DFT results

Compound	Space group	System	Method	Remark	Result
polar orthorhombic ZrO2	-	In atom occupying a Zr lattice site	HSE06	further charges may be stable	(+1/-1) thermodynamic transition level above the valence band edge 0.91 eV; (+1/-1) thermodynamic transition level below the conduction band edge 4.60 eV
La2PdCuSi2	No. 187	-	r2SCAN	-	size of the Pd NMR quadrupolar coupling C_Q 216 MHz; maximum palladium nuclear quadrupole resonance (NQR) frequency 64.7 MHz; V_zz at the Cu nucleus 7.21 ×10²¹ V/m²; Cu-site field-gradient asymmetry parameter 0.00; size of the Cu NMR quadrupolar coupling C_Q 38.4 MHz; maximum copper nuclear quadrupole resonance (NQR) frequency 19.2 MHz